r2SCAN run on Ca₂CuGa₃Ge₄ [P4̄m2, no. 115] finished: E_hull = 132 meV atom⁻¹, E_coh = 3.49 eV atom⁻¹, electronic DOS g(EF) = 0.22 per eV per atom, γ_band = 5.2 mJ/(mol K²), D_calc = 5.37 g/cm3
r2SCAN run on amorphous Mo44B26Zn18Al12 (remark: a learned potential made the glass) finished: lattice vibrational entropy at 300 K = 3.03 k_B per atom, vibrational zero-point energy = 52.1 meV atom⁻¹
r2SCAN+rVV10 run on Ge₅As₂Te₈ [P3̄m1, no. 164] finished: E_hull = 37 meV atom⁻¹, E_coh = 3.11 eV atom⁻¹, electronic DOS g(EF) = 0.004 per eV per atom, γ_band = 0.1 mJ/(mol K²), D_calc = 6.33 g/cm3, SOC-corrected formation energy = -0.006 eV atom⁻¹ [experimental value: density = 6.2 g/cm³ (trigonal, direct measurement)]
r2SCAN run on NbFeSi [Cmcm, no. 63] finished: E_hull = 56 meV atom⁻¹, E_coh = 5.76 eV atom⁻¹, electronic DOS g(EF) = 0.47 per eV per atom, γ_band = 3.33 mJ/(mol K²), D_calc = 7.03 g/cm3